Calculated properties

- wurtz-stannite Cu2MgSiSe4: r2SCAN meta-GGA CBM effective mass 0.17 mₑ
- germanium-tellurium-selenium glass (24 at.% Ge, 14 at.% Te and 62 at.% Se): r2SCAN+rVV10 (remark: a learned potential made the glass; this method failed its lab check; its conductivities tend to be low) Allen-Feldman thermal conductivity at 600 K 0.130 W/(m·K)
- triclinic Al4Ba3O9 (space group P-1): r2SCAN meta-GGA bulk modulus divided by modulus of rigidity 2.58, v_l 5.42 km s⁻¹, S-wave velocity V_S 2.74 km s⁻¹, Debye sound velocity v_D 3.07 km s⁻¹, Debye temperature 364 K, κ_ph,min 0.96 W/(m·K)
- triclinic MgAs2F12 (space group P-1), at a temperature of 300 K: r2SCAN+rVV10 lattice contribution to the thermal conductivity 1.8 W/(m·K), isotopically pure κ_ph 1.8 W/(m·K), lattice thermal conductivity of a polycrystal with 100 nm grains 1.6 W/(m·K), lattice component of thermal diffusivity 0.67 mm²/s, constant-volume volumetric heat capacity ρc_v 2.70 MJ/(m³ K), heat-capacity-weighted mean anharmonic linewidth relative to frequency (%) 2.9